formula  symmetry  theory  calculated least direct gap with spin-orbit coupling [eV]
Li2HfTeO6  No. 146  r2SCAN  4.34
NaBiCd2Cl8 (sodium bismuth cadmium chloride)  No. 10  r2SCAN+rVV10  2.92
Na2LiTlF6 (sodium lithium thallium fluoride)  No. 14  r2SCAN  4.17
RaAl4S7  Pmn21  r2SCAN  3.90